First-principles data

WMoSe4 (Pmmn), atomically thin sheet, 3 monolayers; WC; surface electron affinity (EA) 4.0 eV
BiSbSeTe2, atomically thin sheet, two monolayers in the same orientation, tellurium above antimony; r²SCAN+rVV10 (remark: doubtful); electron affinity (EA) 4.3 eV
CdHgS2 (P3m1), (11-20) face, 6.3 Å thick layer; DFT-LDA; surface electron affinity (EA) 4.4 eV
Ga2TeSe (R3m), atomically thin sheet, 1-layer-thick film; rev-vdW-DF2 (remark: doubtful); surface electron affinity (EA) 4.1 eV
alpha-Rh2O3, (0001) face, 9.2 Å thick layer; r2SCAN meta-GGA; surface electron affinity (EA) 4.4 eV
Al2B3N5 (C2), (100) face, 6.3 Å thick layer; HSE06@PBE; surface electron affinity (EA) 1.9 eV
CrCoS2Br2, atomically thin sheet; DFT (PBE); electron affinity (EA) 5.6 eV
As2SSe2 (Cm), sheet, 2 layers; DFT-LDA (remark: doubtful); surface electron affinity (EA) 4.3 eV
Zn2PBr, atomically thin sheet, bilayer, one layer rotated by 180°, Br directly above P; HSE06 hybrid DFT (remark: doubtful); electron affinity (EA) 3.7 eV